PbHgSSe in P2/m
functional: MS0
conventional cell volume: 199.9 Å³
number of atoms in the cell: 8
volume per atom: 24.98 Å³

rhombohedral GeSn3 in R3m, rhombohedral
functional: PET-OMAD-S (machine-learned potential)
volume of the conventional unit cell (hexagonal axes): 380.1 Å³
number of formula units Z: 3

Mg2PbCl6 in P-31m
functional: DFT-r2SCAN
volume of the unit cell (Z = 1): 225.6 Å³

rhombohedral Ba2SrW2O9 in R-3m, rhombohedral
functional: PET-OMat-S (machine-learned potential)
unit-cell volume (hexagonal axes, Z = 3): 610.8 Å³

orthorhombic TiGeO4 in Cmmm, orthorhombic
functional: SevenNet-0+D3(BJ) (machine-learned potential)
unit cell volume (12 atoms): 120.7 Å³

rhombohedral Sn3Ge5O12 in R-3, rhombohedral
functional: DFT-r2SCAN
unit cell volume (hexagonal axes): 1807 Å³
number of atoms in the cell: 120

CdMn2WO6 in P-1
functional: r²SCAN+U+rVV10
unit cell volume: 246.6 Å³
number of atoms in the cell: 20

orthorhombic Sc5Sb2Te2 in Cmce, orthorhombic
functional: DFT-r2SCAN
conventional cell volume (Z = 4): 855.7 Å³
volume per atom: 23.77 Å³

hexagonal Hf3Pt2NiAl3 in P-62m, hexagonal
functional: DFT-r2SCAN
volume of the conventional unit cell: 150.8 Å³
number of formula units Z: 1

tetragonal CaMg2Ge2 in P4/nmm, tetragonal
functional: DFT-r2SCAN
unit cell volume (Z = 2): 223.1 Å³
volume per atom: 22.31 Å³

Cs2RuCl6 in Fm-3m
functional: BLYP
volume of the unit cell (Z = 4): 1264 Å³
volume per atom: 35.11 Å³

orthorhombic V4NiB4 in Immm, orthorhombic
functional: DFT-r2SCAN
unit cell volume (Z = 2): 165.6 Å³
volume per atom: 9.200 Å³

triclinic BaGa2SiSe6 in P1, triclinic
functional: DFT-HSE06
unit cell volume: 271.5 Å³
number of formula units Z: 1

monoclinic AlSiNSeF2 in Pm, monoclinic
functional: r²SCAN+rVV10
unit cell volume (48 atoms): 725.8 Å³
volume per atom: 15.12 Å³

monoclinic NaBa2Fe2N3 in C2/c, monoclinic
functional: DFT-HSE06
unit cell volume: 593.2 Å³
number of atoms in the cell: 32

rhombohedral Sr2IrZn in R3m, rhombohedral
functional: DFT-r2SCAN
conventional cell volume (hexagonal axes): 391.3 Å³
number of formula units Z: 3

Mg2LaAgF8 in I4/mmm
functional: DFT-PBEsol
unit cell volume (24 atoms): 302.7 Å³

hexagonal silicon pyrophosphate in P6_3/m, hexagonal
functional: DFT-HSE06
cell volume (Z = 2): 234.0 Å³

rhombohedral InGaAsSb in R3m, rhombohedral
functional: DFT-PBEsol
unit-cell volume (hexagonal axes): 340.8 Å³
number of formula units Z: 3
volume per atom: 28.40 Å³

tetragonal CeFe4Ni8 in I4/mmm, tetragonal
functional: DFT-r2SCAN
unit cell volume: 320.1 Å³
number of formula units Z: 2
volume per atom: 12.31 Å³

orthorhombic VNi14Si in Pmmm, orthorhombic
functional: DFT-r2SCAN
cell volume: 170.6 Å³
number of atoms in the cell: 16

rhombohedral La3Co7Zn2 in R-3m, rhombohedral
functional: DFT-r2SCAN
volume of the unit cell (hexagonal axes): 591.8 Å³
number of atoms in the cell: 36

orthorhombic Ba2Si3Ge in Imm2, orthorhombic
functional: DFT-PBEsol
unit cell volume: 301.8 Å³
number of atoms in the cell: 12
volume per atom: 25.15 Å³

trigonal Pb3Zn3SeTe5 in P3m1, trigonal
functional: DFT (LDA)
unit cell volume (Z = 1): 402.7 Å³
volume per atom: 33.56 Å³